Calculated properties

According to r2SCAN+U, NiSb₂O₄ [#135] has an energy above the convex hull of 0.0 meV atom⁻¹, a ρ of 5.75 g cm⁻³ and a formation energy E_f calculated with spin–orbit coupling (SOC) of -1.439 eV/atom.
At the r2SCAN+U level, Sr₅Ca₃Mn₅Ti₃O₂₄ [#1] shows an energy above the convex hull of 30 meV atom⁻¹ and a ρ of 5.09 g cm⁻³.
At the r2SCAN+rVV10 level, RbKTeSe₄ [#8] shows an energy above the convex hull of 3 meV atom⁻¹, a crystal binding energy relative to isolated atoms of 2.89 eV/atom, a ρ of 4.38 g cm⁻³ and a formation energy E_f calculated with spin–orbit coupling (SOC) of -0.739 eV/atom.
According to r2SCAN, Gd-211 (BaGd₂CuO₅) has an energy above the convex hull of 0.0 meV atom⁻¹, a crystal binding energy relative to isolated atoms of 6.04 eV/atom and a ρ of 7.77 g cm⁻³.
At the r2SCAN+rVV10 level, C12H9NO3S2 [P-1] shows an energy above the convex hull of 326 meV atom⁻¹, a crystal binding energy relative to isolated atoms of 5.02 eV/atom and a ρ of 1.68 g cm⁻³.
According to r2SCAN, CuGaF₅ [#71] has an energy above the convex hull of 62 meV atom⁻¹, a crystal binding energy relative to isolated atoms of 3.97 eV/atom and a ρ of 4.42 g cm⁻³.
According to r2SCAN+rVV10, Lu₂GeBr₂ [#166] has an energy above the convex hull of 0.0 meV atom⁻¹, a crystal binding energy relative to isolated atoms of 4.82 eV/atom and a ρ of 7.18 g cm⁻³.
According to r2SCAN, Na2CuV2O4F6·2H2O [P21/c] has an energy above the convex hull of 0.0 meV atom⁻¹, a crystal binding energy relative to isolated atoms of 4.43 eV/atom and a ρ of 3.25 g cm⁻³.
According to r2SCAN+rVV10, Sr₄SbAsO [#107] has an energy above the convex hull of 0.0 meV atom⁻¹, a crystal binding energy relative to isolated atoms of 4.22 eV/atom, a ρ of 4.62 g cm⁻³ and a formation energy E_f calculated with spin–orbit coupling (SOC) of -1.865 eV/atom.
According to r2SCAN+U, Ba₂ScWO₆ [#166] has an energy above the convex hull of 14 meV atom⁻¹ and a ρ of 7.22 g cm⁻³.
At the r2SCAN+rVV10 level, BiCuTe₂ [#62] shows an energy above the convex hull of 50 meV atom⁻¹, a crystal binding energy relative to isolated atoms of 3.06 eV/atom, a ρ of 7.38 g cm⁻³ and a formation energy E_f calculated with spin–orbit coupling (SOC) of -0.107 eV/atom. In the lab, BiCuTe2 (phase not stated) shows a formation enthalpy of -61.3 kJ/mol (298 K, EMF).
At the r2SCAN+rVV10 level, Tl₂CeBr₆ [#148] shows an energy above the convex hull of 18 meV atom⁻¹, a crystal binding energy relative to isolated atoms of 3.42 eV/atom, a ρ of 5.56 g cm⁻³ and a formation energy E_f calculated with spin–orbit coupling (SOC) of -1.384 eV/atom.
According to r2SCAN+rVV10, Cs₂TcBr₅Cl [#107] has an energy above the convex hull of 2 meV atom⁻¹, a crystal binding energy relative to isolated atoms of 3.32 eV/atom and a ρ of 4.50 g cm⁻³.
According to r2SCAN, NaInSnF₆ [#102] has an energy above the convex hull of 52 meV atom⁻¹, a crystal binding energy relative to isolated atoms of 4.02 eV/atom, a ρ of 4.28 g cm⁻³ and a formation energy E_f calculated with spin–orbit coupling (SOC) of -2.681 eV/atom.
According to r2SCAN+U, Na₂Mn₂Si₂O₇ [#14] has an energy above the convex hull of 3 meV atom⁻¹ and a ρ of 3.23 g cm⁻³.
According to r2SCAN, Sm₃CoAlS₇ [#173] (remark: 4f levels left out) has an energy above the convex hull of 16 meV atom⁻¹, a ρ of 4.96 g cm⁻³ and a net moment of the non-4f electrons of 0.00 μB per formula unit.
At the r2SCAN level, CuMgZnF₆ [#102] shows an energy above the convex hull of 24 meV atom⁻¹, a crystal binding energy relative to isolated atoms of 4.10 eV/atom and a ρ of 4.42 g cm⁻³.
According to r2SCAN, Sr₆Cu(CN₂)₂N₃ [#14] has an energy above the convex hull of 0.0 meV atom⁻¹, a crystal binding energy relative to isolated atoms of 4.82 eV/atom and a ρ of 4.24 g cm⁻³.
According to r2SCAN+U, Cu₃O₂F₂ [#14] has an energy above the convex hull of 33 meV atom⁻¹ and a ρ of 5.41 g cm⁻³.
At the r2SCAN+rVV10 level, TlMnSbSe₃ [#11] shows an energy above the convex hull of 31 meV atom⁻¹, a crystal binding energy relative to isolated atoms of 3.32 eV/atom, a ρ of 5.98 g cm⁻³ and a formation energy E_f calculated with spin–orbit coupling (SOC) of -0.510 eV/atom.
At the r2SCAN+U level, La2Ni2O5 [C2/c] shows an energy above the convex hull of 92 meV atom⁻¹ and a ρ of 6.89 g cm⁻³.
At the r2SCAN+rVV10 level, AuSCl [#2] shows an energy above the convex hull of 16 meV atom⁻¹, a crystal binding energy relative to isolated atoms of 2.99 eV/atom, a ρ of 6.22 g cm⁻³ and a formation energy E_f calculated with spin–orbit coupling (SOC) of -0.259 eV/atom.
At the r2SCAN level, NaIn₃S₅ [#55] shows an energy above the convex hull of 3 meV atom⁻¹, a crystal binding energy relative to isolated atoms of 3.47 eV/atom and a ρ of 4.52 g cm⁻³.
According to r2SCAN, RbKTeF₆ [#143] has an energy above the convex hull of 11 meV atom⁻¹, a crystal binding energy relative to isolated atoms of 3.66 eV/atom, a ρ of 4.02 g cm⁻³ and a formation energy E_f calculated with spin–orbit coupling (SOC) of -2.635 eV/atom.